Calculated properties

Crystal, Space group, Case, Method, Result
tetragonal KPdPS4, No. 136, -, r2SCAN+rVV10, distance to the convex hull 8 meV atom⁻¹; atomisation energy per atom 3.75 eV per atom; ρ_calc 2.65 g/cm³
Ta2Fe3Co, -, "(10-10) slab, around 12 Å in thickness, indices relative to the ordered structure's axes", HSE, theoretical E_g 0.00 eV